First-principles data

| formula | symmetry | method | remark | result |
|---|---|---|---|---|
| LaWBO6 | P21 | an optimally tuned hybrid (PBE-based, with a spin-orbit correction) | - | calculated Eg,dir − Eg,fund (OT hybrid functional) 0.33 eV |
| pyrochlore yttrium dititanate | - | an optimally tuned hybrid (PBE-based, with a spin-orbit correction) | - | calculated Eg,dir − Eg,fund (OT hybrid functional) 0.00 eV |
| zinc blende gallium(III) phosphide | F-43m | an optimally tuned hybrid (PBE-based, with a spin-orbit correction) | - | calculated Eg,dir − Eg,fund (OT hybrid functional) 0.47 eV |
| fergusonite samarium niobate | - | an optimally tuned hybrid (PBE-based) | 4f levels left out | calculated Eg,dir − Eg,fund (OT hybrid functional) 0.10 eV; short-range HFX fraction αSR (tuned) 23.6 %; ⟨r²⟩ − ⟨r⟩² of the Wannier function used for tuning 1.11 Å² |